Simulation summary

Within TASK, Cd3S2Se (space group Cc) is found to have an optical transition energy (median) of 7.112 eV.

MgTe (space group P42/mnm) (-0.5% uniaxial strain along [100]) was studied in PBEsol, where its optical transition energy (median) equals 4.910 eV, its strain energy equals 0.038 meV/atom and its longitudinal stress in uniaxial tension (+) or compression (−) equals -0.061 GPa.

Within HSE06+BSE, NiRbO6I (space group P312) (pressure: 3 GPa) is found to have an optical transition energy (median) of 5.223 eV.

Within AK13, cubic NbKO3 (+3% [001] uniaxial strain, lateral dimensions fixed) is found to have an optical transition energy (median) of 4.990 eV.

Within HSE06+BSE, Bi2CaO4 (space group C2/m) is found to have an optical transition energy (median) of 6.016 eV.

AlGaIn2N4 (space group Amm2) (ε_[100] = -1%, uniaxial) was studied in r2SCAN, where its optical transition energy (median) equals 6.699 eV, its strain energy equals 0.964 meV/atom and its longitudinal stress in uniaxial tension (+) or compression (−) equals -2.306 GPa.

Bi2Cu3KRb2 (space group R-3m) (keeping the Rb2KCu3Sb2 lattice) was studied in PBEsol, where its optical transition energy (median) equals 2.641 eV.

Within HSE06, ZnSe (space group P42/mnm) is found to have an optical transition energy (median) of 6.622 eV.

Within rev-vdW-DF2, AuCl3 (space group P21/c) (+3% shear strain between [001] and [010]) is found to have an optical transition energy (median) of 3.807 eV, a strain energy of 0.856 meV/atom and a shear stress τ of 0.349 GPa.

Within r2SCAN, In4BaO7 (space group Pmmn) is found to have an optical transition energy (median) of 8.269 eV.

Within HSE12, ordered HgSe0.75S0.25 (space group Cm) is found to have an optical transition energy (median) of 5.418 eV.

Within HSE06, Rb2Sn2AsBi (space group P3m1) is found to have an optical transition energy (median) of 3.211 eV.

Al2CuNaO4 (space group R-3m) (1/1 superlattice) was studied in LAK, where its optical transition energy (median) equals 10.99 eV.

Within TASK, PdPb3O4 (space group I4/mmm) is found to have an optical transition energy (median) of 3.920 eV.

Within rev-vdW-DF2, Zn2PbSrO2S2 (space group P3m1) (ε_[11-20] = -2.4%, uniaxial) is found to have an optical transition energy (median) of 5.504 eV, a strain energy of 2.953 meV/atom and a longitudinal stress in uniaxial tension (+) or compression (−) of -1.962 GPa.

CO2 (space group P42/mnm) (at 4 GPa) was studied in MVS, where its optical transition energy (median) equals 10.64 eV.

Within HSE06, Ca2ZrPbO6 (space group P21/c) is found to have an optical transition energy (median) of 9.078 eV.

Within PBEsol, In2Sc2As3F3 (space group C2) is found to have an optical transition energy (median) of 2.171 eV.

RhIrP4 (space group Pc) was studied in v2-sregTM, where its optical transition energy (median) equals 3.816 eV.

Within r2SCAN, chalcopyrite CuBSe2 is found to have an optical transition energy (median) of 5.027 eV.

Within Hartree-Fock, Ag4C4N4Te3S (space group Pm) (+4.5% (001) biaxial strain) is found to have an optical transition energy (median) of 12.94 eV.

SiC2N4 (space group Pn-3m) (+1.2% (111) biaxial strain) was studied in evGW@r2SCAN, where its optical transition energy (median) equals 10.49 eV.

ScAgS2O8 (space group C2/m) was studied in r2SCAN, where its optical transition energy (median) equals 11.10 eV.

Within HSEsol, β-SnS (space group Cmcm) (+0.8% uniaxial strain along [010]) is found to have an optical transition energy (median) of 3.025 eV.